Compound, Space group, System, Method, Result
BBa3O3P(0001) surface, #194, "top layer half a plane of P, then Ba", r2SCAN, energy of filled surface states above the top of the valence band 0.84 eV; onset of empty surface states below the bulk CB edge 0.60 eV; isotropic part of the surface stress tensor (positive for tension) -0.3 N/m
trirutile O6V2W(110) surface, -, "top layer 3 O, then V4W2O6", r2SCAN+U, energy of filled surface states above the top of the valence band 0.41 eV; isotropic part of the surface stress tensor (positive for tension) 1.3 N/m
BaCu2O3(001) surface, #65, "top layer half a plane of Ba, then Cu2O3", r2SCAN, energy of filled surface states above the top of the valence band 0.12 eV; isotropic part of the surface stress tensor (positive for tension) 0.2 N/m
RhSbS, P213, "(110) surface, ending in S over Rh", r2SCAN, energy of filled surface states above the top of the valence band 0.60 eV; onset of empty surface states below the bulk CB edge 0.35 eV; isotropic part of the surface stress tensor (positive for tension) 0.7 N/m
Br3CaK(010) surface, #62, "top layer half a plane of KBr, then Br", r2SCAN+rVV10, energy of filled surface states above the top of the valence band 0.61 eV; onset of empty surface states below the bulk CB edge 0.14 eV; isotropic part of the surface stress tensor (positive for tension) 0.1 N/m
AsNa2NbO6(110) surface, #15, "top layer 2 O, then Na", r2SCAN, energy of filled surface states above the top of the valence band 0.51 eV; isotropic part of the surface stress tensor (positive for tension) 0.7 N/m
Sc3SbO7, C2221, "(011) surface, ending in 3 O over O", r2SCAN, energy of filled surface states above the top of the valence band 0.11 eV; onset of empty surface states below the bulk CB edge 0.47 eV; isotropic part of the surface stress tensor (positive for tension) 4.6 N/m